{"formula": "Gd₂GaAlO₆", "sg": "R-3", "xc": "r2SCAN+rVV10", "net magnetic moment μ [μ_B/atom]": 0.00}
{"formula": "ZrCoOsGa", "sg": "F-43m", "xc": "DFT-r2SCAN", "net magnetic moment μ [μ_B/atom]": 0.00}
{"formula": "BaThF₆", "sg": "Pm-3", "xc": "DFT-r2SCAN", "net magnetic moment μ [μ_B/atom]": 0.00}
{"formula": "Cs₃AuTe₂", "sg": "C2/c", "xc": "r2SCAN+rVV10", "net magnetic moment μ [μ_B/atom]": 0.00}
{"formula": "AlBS₃", "sg": "Cc", "xc": "DFT-r2SCAN", "net magnetic moment μ [μ_B/atom]": 0.00}
{"formula": "LiYSe₂", "sg": "P6₃mc", "xc": "r2SCAN+rVV10", "net magnetic moment μ [μ_B/atom]": 0.00}
{"formula": "Cs₂Ac₃SbPo₄", "sg": "R-3m", "xc": "r2SCAN+rVV10", "net magnetic moment μ [μ_B/atom]": 0.00}
{"formula": "Eu₂HF₄", "sg": "R-3m", "xc": "DFT-r2SCAN", "net magnetic moment μ [μ_B/atom]": 2.00}